Q: What does optB88-vdW+U give for LuCoSi [P4/nmm]?
A: The volume of the unit cell is 97.98 Å³, the number of atoms in the cell is 6 and the volume per atom is 16.33 Å³.

Q: What does PET-OMat-S (machine-learned potential) give for Co2CuAl2 [R-3m]?
A: The volume of the unit cell (hexagonal axes) is 189.8 Å³ and the number of atoms in the cell is 15.

Q: What does PBE give for Li2PNbS6 [R3]?
A: The volume of the unit cell (hexagonal axes, Z = 3) is 670.3 Å³.

Q: What does SevenNet-0 (machine-learned potential) give for pyrite-type PtSb2 [Pa-3]?
A: The volume of the unit cell (12 atoms) is 282.6 Å³.

Q: What does PET-OMAD-S (machine-learned potential) give for Nb6C5N [P-31m]?
A: The volume of the unit cell (Z = 1) is 130.2 Å³.

Q: What does r2SCAN give for K2Ir3O9 [I23]?
A: The volume of the unit cell is 828.2 Å³, the number of atoms in the cell is 56 and the volume per atom is 14.79 Å³.

Q: What does HISS give for Zr4OsRu3Fe4Sn4 [P-43m]?
A: The volume of the unit cell (Z = 1) is 249.2 Å³.

Task: estimate the r²SCAN+rVV10 result for MnS2 (manganese disulfide) [P6_3mc].
Answer: volume of the unit cell 110.0 Å³ and number of atoms in the cell 6